Computed values

ZnInVF6 (C2), (10-1) surface, ending in F over ZnInVF4, from the bulk band edges; r2SCAN+U; surface electron affinity: 4.55 eV
monoclinic BiScS3 (P21/m, #11), Bi-site Sn; DD-RSH-CAM (remark: further charges may be stable); (-/+) defect level above the top of the valence band: 1.00 eV; (-/+) defect level below the bottom of the conduction band: 1.01 eV
monoclinic Rb2CaSnBr6 (P21/c, #14); r2SCAN+rVV10; absolute value of the nuclear quadrupole coupling constant of calcium: 0.358 MHz; highest NQR transition frequency for Ca: 0.074 MHz; electric field gradient Vzz at Sn: 1.08 ×10²¹ V/m²; EFG asymmetry parameter η at the Sn site: 0.44
orthorhombic ZrTiMoN3 (Imm2, #44); MACE-MPA-0 (machine-learned potential); lowest q = 0 optical phonon frequency ν_opt (minus sign if imaginary): -98.12 cm⁻¹